At the DFT-r2SCAN level, a (0001) slab of Ba2FN (space group R-3m) (terminated by half a layer of F over Ba) shows a F surface-atom displacement along the outward normal, referenced to the slab center of -0.49 Å.
According to r²SCAN+U and HSE06, Ba3CoO9Sb2 (space group P6_3/mmc) has a high-frequency dielectric constant ε∞ of 3.81, a vibrational part of the static dielectric constant of 14.6, a real part of the refractive index of 1.95, a birefringence magnitude of 0.033, a sub-bandgap reflectance of 0.104 and an optical polarizability of 25.0 Å³ per formula unit.
According to r²SCAN+rVV10 shifted to the HSE06 gap, C10H22Cl4Cu2N2 (space group P2_1/c) has a principal refractive index at 589 nm (20° from a) of 1.69, a nb(589 nm) of 1.69 and a refractive index at 589 nm at 11° to the c axis of 1.73.
At the DFT-HSE06 level, AuCa2CuP2 (space group P-6m2) (-0.5% (10-10) biaxial strain) shows a lowest zone-center optical phonon frequency (negative if imaginary) of 77.40 cm⁻¹.